Computed values

compound & space group & case & functional & mobility of electrons at 600 K by AMSET along the second-best axis [cm²/(V s)] & share of polar phonons in the pure crystal's scattering of electrons at 600 K [%] & rate at which polar phonons scatter electrons in the pure crystal at 600 K [per ps] & mobility with 10¹⁹ electrons per cm³ at 600 K by AMSET [cm²/(V s)] & conductivity with 10¹⁹ electrons per cm³ at 600 K by AMSET [S/cm] & peak power factor with electrons at 600 K by AMSET along the best axis [μW/(cm K²)] \\
\hline
Ba$_{3}$Sb$_{2}$P & P$\bar{6}$2m & temperature: 600, carriers: electrons, doping: 19 & r2SCAN & 3 & 89 & 151.4 & 33 & 53 & 51.8 \\